We ran r²SCAN on K4(O2)3 (potassium sesquioxide) (C2, No. 5) and found that its unit-cell volume (Z = 4) is 672.4 Å³ and its volume per atom is 16.81 Å³.